Simulation summary

CdZnSi2SbP3 in #1; PBEsol; volume of the conventional unit cell (8 atoms): 173.3 Å³
LiPt2CuO6 in R32; MACE-MPA-0 (machine-learned potential); volume of the conventional unit cell (hexagonal axes): 315.7 Å³; number of formula units Z: 3; volume per atom: 10.52 Å³
ScPtCu in P4/nmm; r2SCAN; volume of the conventional unit cell (6 atoms): 99.48 Å³; volume per atom: 16.58 Å³
ScAl16N17 in #36; r2SCAN; volume of the conventional unit cell (136 atoms): 1442 Å³
CsZnBiF6 in #149; HSE06; volume of the conventional unit cell: 192.6 Å³; number of formula units Z: 1; volume per atom: 21.40 Å³
Ag8Zr in #139; LDA; volume of the conventional unit cell: 300.0 Å³; number of atoms in the cell: 18
Sn4Se3Te in #6; r²SCAN+rVV10; volume of the conventional unit cell (8 atoms): 227.6 Å³; volume per atom: 28.46 Å³
BiGaO3 in #167; PBE; volume of the conventional unit cell (hexagonal axes, Z = 6): 362.2 Å³
NaScAg2Cl6 in #146; r2SCAN; volume of the conventional unit cell (hexagonal axes): 714.6 Å³; number of formula units Z: 3
CsLi2BiBr6 in #148; PET-MAD-S 1.6 (machine-learned potential); volume of the conventional unit cell (hexagonal axes, Z = 3): 1112 Å³
Ti4Nb3WCu4 in #107; PET-OMat-S (machine-learned potential); volume of the conventional unit cell: 371.8 Å³; number of formula units Z: 2
Mo2Rh3 in #139; PBEsol; volume of the conventional unit cell: 145.2 Å³; number of atoms in the cell: 10